Calculated properties

Calculations on F on O's site in C6H6NNaO3S in P21/c (site 4e at 0.09 0.24 0.46, in equilibrium with the phases into which the crystal would decompose) with r2SCAN+rVV10 with HSE06 band edges yield a charge-state 0 formation energy (E_F at the VB maximum) of 1.68 eV and a charge-state -1 formation energy (E_F at the VB maximum) of 4.41 eV.

Calculations on TiNb3C3 in Pm-3m with PBEsol yield a total magnetic moment per atom of 0.00 μB per atom.

Calculations on cesium lithium sulfate (CsLiSO4) in Pnma with r2SCAN yield an electron DOS effective mass of 0.52 m₀, an effective conduction band density of states (300 K) of 9.5e+18 cm⁻³, an energy offset of the second conduction band from the first of 0.64 eV, a hole mass of 4.3 m₀, a m_h* (DOS) of 7.6 m₀ and a N_v at 300 K of 5.3e+20 cm⁻³.

Calculations on Co2NiSb6 in P-31m with r2SCAN yield an electron occupation of the 3d subshell per cobalt atom of 8.1, an occupied Co 3d band center relative to the Fermi level of -1.64 eV, an electron occupation of the 3d subshell per nickel atom of 8.9, an occupied Ni 3d band center relative to the Fermi level of -2.29 eV, an electron occupation of the 5s subshell per antimony atom of 1.7 and an occupied Sb 5s band center relative to the Fermi level of -9.26 eV.

Calculations on Ba3Rh(BO3)3 in R-3 with r2SCAN yield a main component V_zz of the EFG tensor at Ba of -10.6 ×10²¹ V/m², an asymmetry parameter of the electric field gradient at Ba of 0.28, a Ba quadrupolar coupling magnitude of 60.7 MHz, a highest-frequency Ba NQR line of 30.7 MHz, a main component V_zz of the EFG tensor at B of 2.72 ×10²¹ V/m² and an asymmetry parameter of the electric field gradient at B of 0.16.

With r2SCAN+U, we obtain for Rb2FeGeF6 in Immm an electron effective mass m* of 8.00 m₀.

With r2SCAN+rVV10, we obtain for Tl3TmSe3 in P21/m a ΔH_f of -1.09 eV atom⁻¹.

Calculations on SrNi2Rh3 in P6/mmm with r2SCAN yield a total magnetic moment per atom of 0.00 μB per atom.

Calculations on AgAuO2 in I4122 with r2SCAN yield a CIELAB lightness L* of 50, a CIELAB a* of 12, a yellowness (b*) of -3 and a C* of 12.

With r2SCAN, we obtain for Nb3Fe4B7 in Cmcm a μ_0M_s of 0.51 T and a spin polarization at the Fermi level of 2 %.

Calculations on Si on P's site in CdSbP in C2 (in the growth that favours it most) with r2SCAN+rVV10 with HSE06 band edges yield a charge-state 0 formation energy (E_F at the VB maximum) of 1.69 eV and a charge-state -1 formation energy (E_F at the VB maximum) of 1.69 eV.

Calculations on Sr2CaMg6 in P6/mmm with r2SCAN yield a width of the photon-energy range with hyperbolic dispersion of 0.00 eV and an average interband dielectric loss factor ε″ over the 800–2500 nm band of 36.

With r2SCAN, we obtain for Au8SnSb6 in P-1 a main component V_zz of the EFG tensor at Sn of -17.3 ×10²¹ V/m² and an asymmetry parameter of the electric field gradient at Sn of 0.70.

With r2SCAN, we obtain for Ca4AgAu3 in I4/mmm a modulus of rigidity (G) of 20.4 GPa, a tensile modulus of 54.1 GPa, a Poisson's coefficient ν of 0.33, a calculated density of 7.51 g/cm^3, a modulus of hydrostatic compression of 51.7 GPa and a universal anisotropy index A^U of 0.07.

Calculations on wurtzite-derived beryllium silicon nitride (-1.5% biaxial strain in the (001) plane) with HSE06 yield a calculated energy gap of 6.36 eV.

With HSE06, we obtain for La2HfO5 in Cmc21 a calculated smallest direct band-gap energy E_g,dir of 4.92 eV and a calculated band gap with SOC of 4.85 eV.

With r2SCAN, we obtain for Au7Zn2 in P-3m1 an ε″ (interband, 3 eV) of 6.7 and an ε″ (interband, 5 eV) of 4.5.

Calculations on the (001) surface of Ca2Cu2Al3 in C2/m (ending in half a plane of Al over Cu) with r2SCAN yield a tensile surface stress τ averaged over in-plane directions of 0.8 N/m.

Calculations on BaCuSn2 in R-3m with MACE-MPA-0 (machine-learned potential) (remark: without LO-TO splitting) yield a maximum zone-center phonon frequency (no LO-TO splitting) of 124 cm⁻¹.

With r2SCAN+rVV10, we obtain for the BaB2Se6(001)/La2TiO5(001) interface an ideal work of separation (W_sep) of 0.448 J/m^2, a minimum atom–atom distance between film and substrate of 2.53 angstrom and a potential step due to the interface dipole of 0.945 eV.

Calculations on Ga2SeS2 in Imm2 with r2SCAN+SOC (remark: The undoped crystal's own electrons and holes change the coefficient by 10 μV/K or more up to 10¹⁸ per cm³ at 900 K, and the second set's often at heavier doping and lower temperature too. Those values hang on the gap, and on giving electrons and holes the same relaxation time. r2SCAN usually makes a gap too narrow. HSE06 gives these bands a gap of 1.66 eV) yield an intrinsic carrier concentration at 600 K of 7.2e+14 cm⁻³ and an intrinsic carrier concentration at 900 K of 5.7e+16 cm⁻³.

With r2SCAN, we obtain for Nb4C2SbAs in P-6m2 a main component V_zz of the EFG tensor at C of 0.27 ×10²¹ V/m², an asymmetry parameter of the electric field gradient at C of 0.00, a main component V_zz of the EFG tensor at Sb of -16.6 ×10²¹ V/m², an asymmetry parameter of the electric field gradient at Sb of 0.00, a Sb quadrupolar coupling magnitude of 218 MHz and a highest-frequency Sb NQR line of 65.4 MHz.

Calculations on Y2FeCoAl4 in Amm2 with r2SCAN yield a N(E_F) of 0.69 per eV per atom.

With PET-OMat-S (machine-learned potential), we obtain for Pd2Ge in P4/nmm a ΔH_f of -0.48 eV atom⁻¹.